W3C15As2O15 in P-1 by r²SCAN+rVV10 -> total magnetic moment 0.00 μB/formula unit
intermetallic Pd4Sn3 in I4/mmm by r2SCAN -> total magnetic moment 0.00 μB/formula unit
alpha-pentatantalum trisilicide in I4/mcm by r2SCAN -> total magnetic moment 0.00 μB/formula unit
yttrium bismuth telluride (YBi2Te) in Cmcm by rev-vdW-DF2 -> total magnetic moment 0.00 μB/formula unit
intermetallic TaTiCo6Al4 in Pmm2 by rev-vdW-DF2 (remark: another spin order may be lower) -> total magnetic moment 2.73 μB/formula unit
vanadium germanide (V5Ge3) in I4/mcm by r2SCAN -> total magnetic moment 0.00 μB/formula unit
sodium cobalt oxide (Na4CoO3) in Cc by r²SCAN+U -> total magnetic moment 0.00 μB/formula unit
Mn4Se3Te in Pmm2 by LDA -> total magnetic moment 0.00 μB/formula unit
cobalt ruthenium aluminum telluride (Co2RuAl2Te) in P4/nmm by r2SCAN -> total magnetic moment 0.00 μB/formula unit
CaPt2B2 in Fddd by PBE -> total magnetic moment 0.00 μB/formula unit
potassium cobalt phosphide (K2CoP2) in Cmcm by r2SCAN (remark: the magnetic order is undecided) -> total magnetic moment 1.0 μB/formula unit
indium rhenium nitride (InReN2) in Imma by r2SCAN -> total magnetic moment 0.00 μB/formula unit
Mn2Ga9 in P21/c by r2SCAN -> total magnetic moment 0.00 μB/formula unit
calcium aluminum germanide (Ca2AlGe2) in P4/mbm by PBEsol -> total magnetic moment 0.00 μB/formula unit
ScSbTe3 in Pnma by r²SCAN+rVV10 -> total magnetic moment 0.00 μB/formula unit
chromium(II) bromide in C2/m by LDA (VWN) (remark: not the ground state) -> total magnetic moment 4.00 μB/formula unit
FeLa2MgSeS5 in P1 by PBEsol (remark: another spin order may be lower) -> total magnetic moment 1.62 μB/formula unit
FeGa2O4 in P-3m1 by vdW-DF2 (remark: another spin order may be lower) -> total magnetic moment 4.21 μB/formula unit
Co5SiP2 in I-4m2 by r²SCAN+rVV10 -> total magnetic moment 0.00 μB/formula unit
LiRbSi2O5 in Pca21 by r2SCAN -> total magnetic moment 0.00 μB/formula unit
lanthanum iridium oxide (LaIrO4) in P21/c by r2SCAN (remark: the magnetic order is undecided) -> total magnetic moment 0.00 μB/formula unit
Fe2V3NiO8 in Cm by r2SCAN -> total magnetic moment 0.49 μB/formula unit
scandium rhodium silicide (Sc2Rh3Si2) in Ibam by r2SCAN -> total magnetic moment 0.00 μB/formula unit
MnPtNi2 in P4/mmm by r2SCAN (remark: doubtful) -> total magnetic moment 5.41 μB/formula unit
Co3Ti3Ge2Si in P-62m by PBEsol -> total magnetic moment 0.23 μB/formula unit
manganese iron gold carbide (Mn3FeAu2C2) in Pm by rev-vdW-DF2 (remark: another spin order may be lower) -> total magnetic moment 9.33 μB/formula unit
V2NbWO8 in Imm2 by PBE (remark: another spin order may be lower) -> total magnetic moment 4.47 μB/formula unit
sodium tin nickel fluoride (NaSnNiF6) in P321 by PBE+U (remark: another spin order may be lower) -> total magnetic moment 1.31 μB/formula unit
intermetallic Sc2IrCo in Fm-3m by PBEsol -> total magnetic moment 0.23 μB/formula unit
dysprosium orthogallate in P63cm by r2SCAN (remark: 4f moments left out) -> total magnetic moment 0.00 μB/formula unit
Mn3Ge in R-3m by r2SCAN (remark: another spin order may be lower) -> total magnetic moment 9.34 μB/formula unit
intermetallic La4VAl15 in R-3m by PBE (remark: another spin order may be lower) -> total magnetic moment 1.52 μB/formula unit